DFT results

PdHg2Tl2Cl8 [C2/m, no. 12], hole-type charge carriers by r²SCAN + SOC (remark: The holes are so heavy that they may hop rather than move in bands, which the calculation assumes) → S (600 K, doping 1e+18 cm⁻³) 782 uV/K, S (600 K, doping 1e+19 cm⁻³) 583 uV/K, S (600 K, doping 1e+20 cm⁻³) 385 uV/K, S (600 K, doping 1e+21 cm⁻³) 190 uV/K
Cu2HgSiSeS3 [Cm], holes by HSE06 + SOC → S (600 K, doping 1e+18 cm⁻³) 677 uV/K, S (600 K, doping 1e+19 cm⁻³) 480 uV/K, S (600 K, doping 1e+20 cm⁻³) 296 uV/K, S (600 K, doping 1e+21 cm⁻³) 150 uV/K
AgXe2F10P [I4/mcm, no. 140], electrons in the conduction band by r²SCAN + SOC → S (600 K, doping 1e+18 cm⁻³) -697 uV/K, S (600 K, doping 1e+19 cm⁻³) -499 uV/K, S (600 K, doping 1e+20 cm⁻³) -305 uV/K, S (600 K, doping 1e+21 cm⁻³) -132 uV/K